## monoclinic Pd5B2 (100) on top of zinc-blende beryllium telluride (110)
r2SCAN+rVV10 results
minimum distance across the interface d_min: 2.21 Å
interface dipole Δ: 0.244 eV

## CoFe2O4 (Imma)
r2SCAN+U results
mass per unit volume: 5.26 g/cm3
signed distance to the hull of all other phases (positive above): -31 meV per atom
observed: CoFe2O4 (Fd-3m): density = 5.33 g/cm³

## rocksalt baria (Fm-3m, #225), +2.4% uniaxial strain along [001]
DSH results
theoretical lowest direct bandgap: 4.575 eV
observed: unstrained BaO (NaCl type, Fm-3m): smallest direct gap = 3.98 eV (single crystal, 2 K, direct gap at X point)

## Ni2CoCa4C5 (C2/m, #12)
r2SCAN results
dE_g/dP: 21.7 meV/GPa
theoretical hydrostatic deformation potential of the gap (dE_g/dlnV): -1.77 eV
d(log moment)/d(log volume): 1.52
hydrostatic bulk modulus: 81.7 GPa